Simulation summary

Formula; Space group; Case; Functional; Result
BaPt2GeSb; P2_1/m; -; r²SCAN; resistivity times mean free path along worst axis 39.4 ×10⁻¹⁶ Ω m²
alpha-MnTe; P6_3/mmc; absolute temperature 300 K; r2SCAN+rVV10; "frequency below which heat is carried (50%) 62 cm-1; frequency below which heat is carried (90%) 122 cm-1"